DFT results

- BaLuO6Br in P312: B3LYP calculated band gap Eg 3.17 eV
- Ca3PbS4 in Pmmm: HSE06 calculated band gap Eg 2.67 eV